crystal & symmetry & functional & result \\
\hline
Os$_{2}$U & Fd$\bar{3}$m & r2SCAN meta-GGA & spin polarisation of the current, negative for the minority spin 5 %; lowest plasma frequency of any direction 2.68 eV; highest plasma frequency of any direction 2.68 eV; resistivity times mean free path 15.6 10⁻¹⁶ Ω m²; resistivity times mean free path, along the best axis 15.6 10⁻¹⁶ Ω m²; resistivity times mean free path, along the worst axis 15.6 10⁻¹⁶ Ω m² \\
In$_{2}$AgNiMgLa & Cmcm & r2SCAN meta-GGA & spin polarisation of the current, negative for the minority spin 0.0 %; lowest plasma frequency of any direction 2.85 eV; highest plasma frequency of any direction 4.23 eV; resistivity times mean free path 17.0 10⁻¹⁶ Ω m²; resistivity times mean free path, along the best axis 12.6 10⁻¹⁶ Ω m²; resistivity times mean free path, along the worst axis 23.8 10⁻¹⁶ Ω m² \\
BaTaN2 & P4/nmm & r²SCAN+rVV10 & spin polarisation of the current, negative for the minority spin 0.0 %; root-mean-square Fermi velocity 3.78 10⁵ m/s; lowest plasma frequency of any direction 2.98 eV; resistivity times mean free path 17.1 10⁻¹⁶ Ω m²; resistivity times mean free path, along the best axis 16.0 10⁻¹⁶ Ω m²; resistivity times mean free path, along the worst axis 19.9 10⁻¹⁶ Ω m² \\
FeNb$_{2}$H$_{2}$ & I4/mmm & r2SCAN meta-GGA & spin polarisation of the current, negative for the minority spin 0.0 %; lowest plasma frequency of any direction 3.17 eV; highest plasma frequency of any direction 3.74 eV; resistivity times mean free path 14.1 10⁻¹⁶ Ω m²; resistivity times mean free path, along the best axis 13.1 10⁻¹⁶ Ω m²; resistivity times mean free path, along the worst axis 16.8 10⁻¹⁶ Ω m² \\
NiCaSi$_{2}$ & Cmcm & r²SCAN+rVV10 & spin polarisation of the current, negative for the minority spin 0.0 %; root-mean-square Fermi velocity 6.35 10⁵ m/s; lowest plasma frequency of any direction 3.86 eV; resistivity times mean free path 13.4 10⁻¹⁶ Ω m²; resistivity times mean free path, along the best axis 10.2 10⁻¹⁶ Ω m²; resistivity times mean free path, along the worst axis 20.1 10⁻¹⁶ Ω m² \\
Sr$_{2}$Ba$_{3}$Ge$_{3}$ & I$\bar{4}$2m & r2SCAN meta-GGA & spin polarisation of the current, negative for the minority spin 0.0 %; lowest plasma frequency of any direction 0.55 eV; highest plasma frequency of any direction 2.12 eV; resistivity times mean free path 61.8 10⁻¹⁶ Ω m²; resistivity times mean free path, along the best axis 43.1 10⁻¹⁶ Ω m²; resistivity times mean free path, along the worst axis 465.3 10⁻¹⁶ Ω m² \\
GaIr$_{2}$Li & Fm$\bar{3}$m & r2SCAN meta-GGA & spin polarisation of the current, negative for the minority spin 0.0 %; lowest plasma frequency of any direction 8.46 eV; highest plasma frequency of any direction 8.46 eV; resistivity times mean free path 5.5 10⁻¹⁶ Ω m²; resistivity times mean free path, along the best axis 5.5 10⁻¹⁶ Ω m²; resistivity times mean free path, along the worst axis 5.5 10⁻¹⁶ Ω m² \\
Bi$_{2}$Ag$_{2}$Sr & P4/nmm & r2SCAN meta-GGA & spin polarisation of the current, negative for the minority spin 0.0 %; lowest plasma frequency of any direction 1.53 eV; highest plasma frequency of any direction 4.93 eV; resistivity times mean free path 26.1 10⁻¹⁶ Ω m²; resistivity times mean free path, along the best axis 18.5 10⁻¹⁶ Ω m²; resistivity times mean free path, along the worst axis 148.7 10⁻¹⁶ Ω m² \\
LiSr2Sn3 & Pmmn & r²SCAN+rVV10 & spin polarisation of the current, negative for the minority spin 0.0 %; root-mean-square Fermi velocity 7.62 10⁵ m/s; lowest plasma frequency of any direction 1.02 eV; resistivity times mean free path 30.8 10⁻¹⁶ Ω m²; resistivity times mean free path, along the best axis 18.3 10⁻¹⁶ Ω m²; resistivity times mean free path, along the worst axis 276.1 10⁻¹⁶ Ω m² \\
Ni6HgIn5 & Pmm2 & r²SCAN+rVV10 & spin polarisation of the current, negative for the minority spin 0.0 %; root-mean-square Fermi velocity 6.17 10⁵ m/s; lowest plasma frequency of any direction 2.45 eV; resistivity times mean free path 15.2 10⁻¹⁶ Ω m²; resistivity times mean free path, along the best axis 6.9 10⁻¹⁶ Ω m²; resistivity times mean free path, along the worst axis 41.7 10⁻¹⁶ Ω m² \\
InSr$_{3}$GeN$_{2}$ & P2$_{1}$/m & r²SCAN+rVV10 & spin polarisation of the current, negative for the minority spin 0.0 %; root-mean-square Fermi velocity 4.52 10⁵ m/s; lowest plasma frequency of any direction 0.52 eV; resistivity times mean free path 38.0 10⁻¹⁶ Ω m²; resistivity times mean free path, along the best axis 13.7 10⁻¹⁶ Ω m²; resistivity times mean free path, along the worst axis 487.1 10⁻¹⁶ Ω m² \\
CoNbP$_{2}$ & Pnma & r2SCAN meta-GGA & spin polarisation of the current, negative for the minority spin 0.0 %; lowest plasma frequency of any direction 2.24 eV; highest plasma frequency of any direction 3.70 eV; resistivity times mean free path 18.1 10⁻¹⁶ Ω m²; resistivity times mean free path, along the best axis 12.8 10⁻¹⁶ Ω m²; resistivity times mean free path, along the worst axis 32.1 10⁻¹⁶ Ω m² \\
palladium hydride & P3m1 & r2SCAN meta-GGA & spin polarisation of the current, negative for the minority spin 0.0 % \\
RuTcY$_{2}$Si$_{2}$ & Pmn2$_{1}$ & r2SCAN meta-GGA & spin polarisation of the current, negative for the minority spin 0.0 %; lowest plasma frequency of any direction 1.74 eV; highest plasma frequency of any direction 3.25 eV; resistivity times mean free path 16.3 10⁻¹⁶ Ω m²; resistivity times mean free path, along the best axis 12.3 10⁻¹⁶ Ω m²; resistivity times mean free path, along the worst axis 33.2 10⁻¹⁶ Ω m² \\
Ru$_{2}$Y$_{6}$N$_{3}$ & P4/mmm & r²SCAN+rVV10 & spin polarisation of the current, negative for the minority spin 0.0 %; root-mean-square Fermi velocity 5.17 10⁵ m/s; lowest plasma frequency of any direction 1.20 eV; resistivity times mean free path 19.9 10⁻¹⁶ Ω m²; resistivity times mean free path, along the best axis 13.9 10⁻¹⁶ Ω m²; resistivity times mean free path, along the worst axis 141.4 10⁻¹⁶ Ω m² \\
Ni$_{3}$AcBaAs$_{3}$O & P4/nmm & r2SCAN meta-GGA & spin polarisation of the current, negative for the minority spin 0.0 %; lowest plasma frequency of any direction 0.38 eV; highest plasma frequency of any direction 4.82 eV; resistivity times mean free path 15.1 10⁻¹⁶ Ω m²; resistivity times mean free path, along the best axis 10.1 10⁻¹⁶ Ω m²; root-mean-square Fermi velocity 4.60 10⁵ m/s \\